Simulation summary

When ZnMnIn2O6 (R3) is calculated with r²SCAN+U, the unit cell volume (hexagonal axes) is 333.0 Å³, the number of atoms in the cell is 30 and the volume per atom is 11.10 Å³. When ordered Al0.25In0.75P (P-43m, #215) is calculated with WC, the unit cell volume (8 atoms) is 195.6 Å³ and the volume per atom is 24.45 Å³. When SnSiO4 (I41md, #109) is calculated with rigid-ion Morse (force field), the unit cell volume is 245.0 Å³ and the number of formula units Z is 4. We ran LDA on TiZr5N6 (C2/m, #12) and found that its unit cell volume is 270.6 Å³, its number of formula units Z is 2 and its volume per atom is 11.27 Å³. We ran AM05 on LuNiAl2 (Cmcm) and found that its unit cell volume (Z = 4) is 262.7 Å³. We ran r²SCAN+U on K2FeF7 (I4/mmm, #139) and found that its unit cell volume is 300.6 Å³ and its number of atoms in the cell is 20. When IrSi (Pm-3m) is calculated with rMS-RPBEl, the unit cell volume is 26.41 Å³, the number of atoms in the cell is 2 and the volume per atom is 13.21 Å³. We ran r²SCAN on ordered NiGe0.625Si0.375 (Pm, #6) and found that its unit cell volume (16 atoms) is 204.2 Å³. When Ti2B (C2/m) is calculated with HSE06, the unit cell volume (Z = 4) is 154.1 Å³ and the volume per atom is 12.84 Å³. When Ag2CuSiS4 (I-4) is calculated with HSE06, the unit cell volume (16 atoms) is 326.2 Å³ and the volume per atom is 20.39 Å³. When Sn2Cd3Se4Te (Imm2) is calculated with HSE06, the unit cell volume (20 atoms) is 670.5 Å³. When Ba18Y11IrMo6O54 (P-1, #2) is calculated with r²SCAN, the unit cell volume (90 atoms) is 1370 Å³. We ran r²SCAN+rVV10 on K2ThCl6 (P21/c, #14) and found that its unit cell volume (18 atoms) is 562.5 Å³. When KNaO2 (P63/mmc, #194) is calculated with r²SCAN, the unit cell volume is 122.2 Å³ and the number of formula units Z is 2. We ran PET-OMat-S (machine-learned potential) on MoRuIrSi3 (Pmm2, #25) and found that its unit cell volume is 95.73 Å³ and its number of atoms in the cell is 6. When VClF2 (I41/amd, #141) is calculated with r²SCAN, the unit cell volume is 625.0 Å³ and the number of atoms in the cell is 32. When Li15(N3)Te7 (Cm, #8) is calculated with HSE06, the unit cell volume (Z = 2) is 1100 Å³ and the volume per atom is 21.99 Å³. When LiNi4Sb12 (Im-3, #204) is calculated with r²SCAN, the unit cell volume is 785.7 Å³ and the number of atoms in the cell is 34. We ran PET-MAD-S 1.6 (machine-learned potential) on PbBPF10 (P-62m, #189) and found that its unit cell volume is 530.5 Å³, its number of atoms in the cell is 39 and its volume per atom is 13.60 Å³. When delafossite CuScO2 (R-3m, #166) is calculated with PBEsol, the unit cell volume (hexagonal axes, Z = 3) is 151.3 Å³ and the volume per atom is 12.61 Å³. We ran PET-MAD-S 1.6 (machine-learned potential) on chalcopyrite AgAlSe2 (I-42d) and found that its unit cell volume (Z = 4) is 393.5 Å³. We ran PBE on Mg3NiGa9Si5 (P-62m, #189) and found that its unit cell volume is 314.5 Å³ and its number of atoms in the cell is 18. When Y2Ta2C3 (C2/m) is calculated with r²SCAN, the unit cell volume is 217.7 Å³ and the number of atoms in the cell is 14. When VSn2TaTe7Se (Pm, #6) is calculated with r²SCAN+D3(BJ), the unit cell volume is 349.0 Å³, the number of atoms in the cell is 12 and the volume per atom is 29.09 Å³.